| Compound | Space group | Functional | ε_1 at 633 nm | Imaginary part of the dielectric constant at a wavelength of 633 nm |
|---|---|---|---|---|
| Cr2MnCo | P4mm, no. 99 | DFT-r2SCAN | 12 | 29 |
| RhGaSn3 | C2/m, no. 12 | DFT-r2SCAN | -1.2 | 34 |
| Ti3Sn | Pm-3n, no. 223 | DFT-r2SCAN | 1.5 | 22 |
| Mo2FeNi3 | P6_3/mmc, no. 194 | DFT-r2SCAN | -4.4 | 38 |
| La3Ir2Cu2Ge4 | Immm | DFT-r2SCAN | 5.8 | 16 |
| Ni4AuS8 | F-43m, no. 216 | DFT-r2SCAN | -0.31 | 16 |
| Hf2Rh2Cu2InAl | P-4m2 | DFT-r2SCAN | 0.29 | 9.7 |
| CaZn2BiSb | P3m1, no. 156 | r2SCAN+rVV10 | 21 | 9.5 |
| Sc4CCl6 | Pbam, no. 55 | DFT-r2SCAN | 7.2 | 5.1 |
| Pt7Ag6 | R-3m, no. 166 | DFT-r2SCAN | -9.5 | 20 |
| Y2RhIrGa4 | Amm2 | DFT-r2SCAN | -1.0 | 18 |
| Sc2RuZn3 | R-3m, no. 166 | DFT-r2SCAN | 1.8 | 22 |
| NbVSi | Pnma | DFT-r2SCAN | 2.6 | 23 |
| Mo2Pd3Pt2 | C2/m, no. 12 | DFT-r2SCAN | -6.4 | 36 |
| Y3Ir2Si2 | Cmcm, no. 63 | DFT-r2SCAN | 2.7 | 19 |
| Co2CrGa | Fm-3m, no. 225 | DFT-r2SCAN | 21 | 24 |